Computed values

* zinc selenide, (001) in-plane biaxial strain of -3%: PBE (remark: doubtful) static dielectric constant ε0 10.5; vs experimental value: unstrained ZnSe (F-43m): static permittivity = 9.2 (300 K)
* Co3O5Cl in P31m, No. 157, double counting: following, kelvin: 600: PBEsol+DMFT at 600 K relative DMFT spectral weight of the magnetic ions at the poorer gap edge (taken as 0 for no gap or a gap set by a wide band) 0.0 %